Computed values

[DFT-r2SCAN] Ag1 Ba1 Ga1 (C2/m): σ_abs/V for a small spherical nanoparticle in water at λ = 400–700 nm = 22 μm²/μm³, σ_abs/V for a small spherical nanoparticle in water at λ = 700–1350 nm = 6.9 μm²/μm³
[DFT-r2SCAN] Ga2 Mg2 O3 (P-3m1): mean atomic volume = 11.6 Å³/atom
[DFT-HSE06] Al4 Cd1 P4 Se1 (R3m): calculated direct band gap = 3.100 eV
[DFT-PBEsol] Ca3Sn2Cu2As4 (P-3m1): frequency of the lowest Γ-point optical mode (negative values denote imaginary frequencies) = 33.78 cm⁻¹